Simulation summary

With DFT (r2SCAN), we obtain for tetragonal NiWHf$_{2}$ (space group P4/mmm) a conventional cell volume of 68.55 Å³, a number of formula units Z of 1 and a volume per atom of 17.14 Å³.

With r2SCAN+rVV10, we obtain for orthorhombic Ba$_{2}$KGe$_{3}$SbSe (space group Fmm2) a cell volume (Z = 8) of 2032 Å³ and a volume per atom of 31.75 Å³.

Calculations on Sr2Zn3Ga (space group Fmmm) with DFT (r2SCAN) yield a unit-cell volume (48 atoms) of 1202 Å³ and a volume per atom of 25.05 Å³.

Calculations on orthorhombic SnZrHf$_{2}$O$_{8}$ (space group Cmmm) with DFT (PBE) yield a cell volume V (24 atoms) of 307.0 Å³.

With DFT (PBEsol), we obtain for orthorhombic SnS$_{2}$ (space group Pbca) a volume of the conventional unit cell of 509.5 Å³, a number of formula units Z of 8 and a volume per atom of 21.23 Å³.

Calculations on tetragonal CrVMoNbC$_{2}$ (space group P4mm) with DFT (PBEsol) yield a unit cell volume of 67.63 Å³ and a number of formula units Z of 1.

Calculations on Pt3CTe (space group P21) with r2SCAN+rVV10 yield a cell volume V of 699.2 Å³, a number of formula units Z of 8 and a volume per atom of 17.48 Å³.

Calculations on rhombohedral InScS$_{2}$ (space group R-3m) with DFT (PBEsol) yield a unit cell volume (hexagonal axes) of 258.7 Å³ and a number of formula units Z of 3.

Calculations on Y3GeN2 (space group P63/mmc) with r2SCAN+rVV10 yield a unit cell volume of 210.2 Å³ and a number of formula units Z of 2.

With hybrid DFT (HSE06), we obtain for GeSc2Te4 (space group I-4) a volume of the conventional unit cell (14 atoms) of 528.9 Å³.

Calculations on orthorhombic InZr$_{5}$ (space group Cmmm) with SOGGA11 yield a volume of the unit cell of 279.8 Å³, a number of formula units Z of 2 and a volume per atom of 23.32 Å³.

With DFT (r2SCAN), we obtain for trigonal VLi$_{2}$HO$_{2}$ (space group P-3m1) a cell volume V (6 atoms) of 51.78 Å³ and a volume per atom of 8.630 Å³.

With r2SCAN+rVV10, we obtain for trigonal CuLuSe$_{2}$ (space group P3m1) a volume of the unit cell of 87.56 Å³ and a number of atoms in the cell of 4.

With DFT (PBEsol), we obtain for orthorhombic MgPt$_{2}$CaSr (space group Imm2) a unit cell volume of 227.7 Å³ and a number of atoms in the cell of 10.

Calculations on orthorhombic PdPt$_{2}$Si (space group Cmcm) with DFT (r2SCAN) yield a unit cell volume of 236.5 Å³ and a number of formula units Z of 4.

With PET-OMat-S (machine-learned potential), we obtain for orthorhombic AlGa$_{2}$Sb$_{3}$ (space group Imm2) a unit cell volume of 361.1 Å³ and a number of formula units Z of 2.

With DFT (PBEsol), we obtain for hexagonal Ga$_{2}$Sc (space group P6/mmm) a unit cell volume of 51.30 Å³ and a number of atoms in the cell of 3.

With r2SCAN+rVV10, we obtain for BiAuO(SO4) (space group P-1) a cell volume V (16 atoms) of 239.4 Å³.

With DFT (r2SCAN), we obtain for rhombohedral Na$_{5}$Sb$_{2}$H (space group R3m) a volume of the conventional unit cell (hexagonal axes, 24 atoms) of 635.0 Å³.

With r2SCAN+D4, we obtain for KNa2H2F (space group Amm2) a unit cell volume (Z = 4) of 380.1 Å³.

With PET-OMat-S (machine-learned potential), we obtain for wurtzite CdSe a unit cell volume (4 atoms) of 119.6 Å³.

Calculations on trigonal ZnSi$_{2}$N$_{2}$ (space group P-3m1) with DFT (r2SCAN) yield a volume of the unit cell (5 atoms) of 66.90 Å³.

Calculations on tetragonal PbInLa (space group I4$_{1}$md) with revPBE yield a unit-cell volume of 405.8 Å³ and a number of atoms in the cell of 12.

Calculations on Sn2PbGe2STe4 (space group P1) with PET-MAD-S 1.6 (machine-learned potential) yield a unit cell volume of 311.1 Å³ and a number of atoms in the cell of 10.